Computed values

crystal; symmetry; theory; result
CoF2; Fm-3m; r²SCAN+U; "average Bader charge of Co 1.57 e; average Bader charge of F -0.78 e"
ZrCo2Ni intermetallic; Cmcm, #63; r2SCAN; "average Bader charge of Zr 1.54 e; average Bader charge of Co -0.38 e; average Bader charge of Ni -0.78 e"
NbNi5Cu2 intermetallic; I4/mmm, #139; r2SCAN; "average Bader charge of Nb 1.28 e; average Bader charge of Ni -0.26 e; average Bader charge of Cu 0.01 e"
Mg3Pd intermetallic; P63cm, #185; r2SCAN; "average Bader charge of Mg 1.41 e; average Bader charge of Pd -4.23 e"
Rh4CuGa5; P4/mmm; r2SCAN; "average Bader charge of Rh -0.67 e; average Bader charge of Cu -0.17 e; average Bader charge of Ga 0.57 e"
PdPt2Cu6 intermetallic; R-3m, #166; r2SCAN; "average Bader charge of Pd -0.26 e; average Bader charge of Pt -0.58 e; average Bader charge of Cu 0.24 e"
Pd4Sn3 intermetallic; I4/mmm, #139; r2SCAN; "average Bader charge of Pd -0.45 e; average Bader charge of Sn 0.60 e"
Pd8Ga2Te; Immm; r2SCAN; "average Bader charge of Pd -0.21 e; average Bader charge of Ga 0.66 e; average Bader charge of Te 0.34 e"
BaSr2CaS4 (barium strontium calcium sulfide); P2/m, #10; r²SCAN+rVV10; "average Bader charge of Ba 1.43 e; average Bader charge of Sr 1.52 e; average Bader charge of Ca 1.55 e; average Bader charge of S -1.51 e"
Ba2Pt7Al12; P-6; r2SCAN; "average Bader charge of Ba 1.19 e; average Bader charge of Pt -3.42 e; average Bader charge of Al 1.80 e"
Ca2CuZn intermetallic; P4/mmm, #123; r2SCAN; "average Bader charge of Ca 1.29 e; average Bader charge of Cu -1.31 e; average Bader charge of Zn -1.26 e"
MgTi4Ir5; P4/mmm; r2SCAN; "average Bader charge of Mg 1.61 e; average Bader charge of Ti 1.57 e; average Bader charge of Ir -1.58 e"